Calculated properties

Formula  Symmetry  Case  Theory  Electronic specific heat coefficient [mJ/(mol K²)]
In<sub>2</sub>Co<sub>2</sub>Ir<sub>2</sub>ZrHf  P-4m2  -2.4% biaxial strain in the (001) plane  PBEsol+DMFT  35.976
VP  I4<sub>1</sub>md  -  PBEsol+DMFT  0.576